{"formula": "Sc₂Hf₂C₃ (scandium hafnium carbide)", "sg": "C2/m, no. 12", "xc": "DFT-r2SCAN", "N_3d(EF) of Sc in states/(eV·Sc atom)": 0.68, "N_5d(EF) of Hf in states/(eV·Hf atom)": 0.37, "N_2p(EF) of C in states/(eV·C atom)": 0.13}
{"formula": "Sc5Pt4Au", "sg": "P4/mmm", "xc": "DFT-r2SCAN", "N_3d(EF) of Sc in states/(eV·Sc atom)": 0.57, "N_5d(EF) of Pt in states/(eV·Pt atom)": 0.26, "N_5d(EF) of Au in states/(eV·Au atom)": 0.085}
{"formula": "Pd2TeSe2", "sg": "P21/m", "xc": "DFT-r2SCAN", "N_4d(EF) of Pd in states/(eV·Pd atom)": 0.42, "N_5s(EF) of Te in states/(eV·Te atom)": 0.048, "N_5p(EF) of Te in states/(eV·Te atom)": 0.35, "N_4p(EF) of Se in states/(eV·Se atom)": 0.46}
{"formula": "Mg₃ZrCo₈ intermetallic", "sg": "P3m1, no. 156", "xc": "DFT-r2SCAN", "N_4d(EF) of Zr in states/(eV·Zr atom)": 0.69, "N_3d(EF) of Co in states/(eV·Co atom)": 0.90}
{"formula": "NbMnGa2", "sg": "P4/mmm", "xc": "DFT-r2SCAN", "N_4d(EF) of Nb in states/(eV·Nb atom)": 0.45, "N_3d(EF) of Mn in states/(eV·Mn atom)": 0.38, "N_4s(EF) of Ga in states/(eV·Ga atom)": 0.020, "N_4p(EF) of Ga in states/(eV·Ga atom)": 0.11}
{"formula": "Ta3Mo", "sg": "Immm", "xc": "DFT-r2SCAN", "N_5d(EF) of Ta in states/(eV·Ta atom)": 0.80, "N_4d(EF) of Mo in states/(eV·Mo atom)": 0.59}
{"formula": "Tl₂AgPdCl₆ (thallium silver palladium chloride)", "sg": "I4/m, no. 87", "xc": "r²SCAN+rVV10", "N_6s(EF) of Tl in states/(eV·Tl atom)": 0.001, "N_6p(EF) of Tl in states/(eV·Tl atom)": 0.001, "N_4d(EF) of Ag in states/(eV·Ag atom)": 0.083, "N_4d(EF) of Pd in states/(eV·Pd atom)": 0.71, "N_3p(EF) of Cl in states/(eV·Cl atom)": 0.13}
{"formula": "Ru₂AgZn₉ intermetallic", "sg": "P4/mmm, no. 123", "xc": "DFT-r2SCAN", "N_4d(EF) of Ru in states/(eV·Ru atom)": 0.99, "N_4d(EF) of Ag in states/(eV·Ag atom)": 0.030, "N_3d(EF) of Zn in states/(eV·Zn atom)": 0.008}